{"formula": "In2AgS3Cl", "sg": "R-3m, rhombohedral", "xc": "r2SCAN", "electron band mass [m_e]": 0.20}
{"formula": "C14H20Br3IN2", "sg": "C2/c, monoclinic", "xc": "r2SCAN+rVV10", "electron band mass [m_e]": 32.00}
{"formula": "GaAsSiTe", "sg": "P3m1", "xc": "r2SCAN+D3(BJ)", "remark": "doubtful", "electron band mass [m_e]": 0.11}
{"formula": "Al5La3O12 garnet", "xc": "r2SCAN", "electron band mass [m_e]": 1.20}
{"formula": "Pt2SnZrS8", "sg": "C2/m, monoclinic", "case": "same cell size and shape as TiSnPt2S8", "xc": "r2SCAN", "electron band mass [m_e]": 0.37}
{"formula": "SnIn2ZnN4", "sg": "I-42m, tetragonal", "xc": "mBJ", "electron band mass [m_e]": 0.11}
{"formula": "C13H16N4O2", "sg": "P-1, triclinic", "xc": "r2SCAN+rVV10", "electron band mass [m_e]": 2.70}
{"formula": "Cs4F3Br", "sg": "Pmmm, orthorhombic", "xc": "PBEsol", "electron band mass [m_e]": 0.41}
{"formula": "21H-SiC", "sg": "P3m1", "case": "-2% biaxial strain in the (0001) plane", "xc": "GFN1-xTB (tight binding)", "electron band mass [m_e]": 0.69, "observed": "unstrained SiC (phase not stated): electron mass 0.6 m_e"}
{"formula": "LuHBr2", "sg": "P63/mmc", "xc": "MS0", "electron band mass [m_e]": 0.85}
{"formula": "Ga5P3Sb2", "sg": "R3m, rhombohedral", "xc": "HISS", "electron band mass [m_e]": 0.13}
{"formula": "Pb3SnHf2O9", "sg": "P4/mmm", "case": "at 1.5 GPa", "xc": "PBEsol", "remark": "doubtful", "electron band mass [m_e]": 0.27}
{"formula": "K2SnBr6 (potassium hexabromostannate)", "sg": "I4/m, tetragonal", "case": "same cell size and shape as K2GeBr6", "xc": "HSE06", "electron band mass [m_e]": 0.46}
{"formula": "TaTi8AlCa10Si10O50", "sg": "P-1, triclinic", "xc": "r2SCAN", "electron band mass [m_e]": 2.10}
{"formula": "YNbO4 (yttrium niobate)", "sg": "I41/amd, tetragonal", "xc": "r2SCAN", "electron band mass [m_e]": 1.10}
{"formula": "ZnMgPb2S4", "sg": "Pmm2, orthorhombic", "xc": "LDA", "electron band mass [m_e]": 0.31}
{"formula": "RhAl2Ac3O9", "sg": "P-3m1, trigonal", "xc": "r2SCAN", "electron band mass [m_e]": 1.30}
{"formula": "C13H12Br2N2OZn", "sg": "P-1, triclinic", "xc": "r2SCAN+rVV10", "electron band mass [m_e]": 20.00}
{"formula": "AgCs3F4", "sg": "Immm, orthorhombic", "xc": "r2SCAN", "electron band mass [m_e]": 0.65}
{"formula": "Li2NaRbSe2", "sg": "P4mm, tetragonal", "xc": "PBEsol", "electron band mass [m_e]": 0.26}
{"formula": "Zn4CdSeTe4", "sg": "Imm2, orthorhombic", "xc": "vdW-DF3-opt2", "electron band mass [m_e]": 0.07}
{"formula": "TbBS3", "sg": "Pna21", "xc": "r2SCAN", "electron band mass [m_e]": 2.20}
{"formula": "Au2Rb5KBr4", "sg": "C2/m, monoclinic", "xc": "PBEsol", "remark": "doubtful", "electron band mass [m_e]": 0.77}
{"formula": "CF3I", "sg": "Cmce, orthorhombic", "case": "pressurized to 0.5 GPa", "xc": "HSE06+D3(BJ)", "electron band mass [m_e]": 7.25}